When FeMoB$_2$ [Amm2] is calculated with PBEsol+DMFT, the Sommerfeld coefficient is 33.560 mJ/(mol K²).

When TiOsIrIn [F-43m] is calculated with PBEsol+DMFT, the Sommerfeld coefficient is 0.552 mJ/(mol K²).

When Pt$_2$Co$_4$AlGa$_5$ [I4/mmm] is calculated with PBEsol+DMFT, the Sommerfeld coefficient is 11.54 mJ/(mol K²).

When ScCo2Al5 [I4/mmm] is calculated with PBEsol+DMFT, the Sommerfeld coefficient is 11.960 mJ/(mol K²).

We ran PBEsol+DMFT on Nb$_6$AlAu [Pm-3] and found that its Sommerfeld coefficient is 42.200 mJ/(mol K²).

When LaNiGe$_2$Sn [I4mm] is calculated with PBEsol+DMFT, the Sommerfeld coefficient is 3.000 mJ/(mol K²).

When Y$_6$Rh$_5$Cu [Cmmm] is calculated with PBEsol+DMFT, the Sommerfeld coefficient is 17.45 mJ/(mol K²).

We ran PBEsol+DMFT on TiMo$_2$SnS$_8$ [P2/m] and found that its Sommerfeld coefficient is 32.42 mJ/(mol K²).

We ran PBEsol+DMFT on Co5CuGa4 [P4/mmm] and found that its Sommerfeld coefficient is 19.92 mJ/(mol K²).

When SrMnNiSi$_2$ [C2] is calculated with PBEsol+DMFT, the Sommerfeld coefficient is 22.565 mJ/(mol K²).

We ran PBEsol+DMFT on dinickel germanide (Ni2Ge) [P-62m] and found that its Sommerfeld coefficient is 2.847 mJ/(mol K²).

We ran PBEsol+DMFT on Zr3NiO [Cmcm] (-1% biaxial strain in the (001) plane) and found that its Sommerfeld coefficient is 8.300 mJ/(mol K²).

When Zr$_2$Sn$_2$FeNi [P42$_1$2] is calculated with PBEsol+DMFT, the Sommerfeld coefficient is 6.462 mJ/(mol K²).

When Hf$_2$Zr$_2$FeNiAs$_2$ [Pm] is calculated with PBEsol+DMFT, the Sommerfeld coefficient is 15.416 mJ/(mol K²).

We ran PBEsol+DMFT on LaPd$_2$Ga [P6$_3$/mmc] and found that its Sommerfeld coefficient is 4.536 mJ/(mol K²).

When Sc$_2$VZn [P4/mmm] is calculated with PBEsol+DMFT (remark: not the ground state), the Sommerfeld coefficient is 30.268 mJ/(mol K²).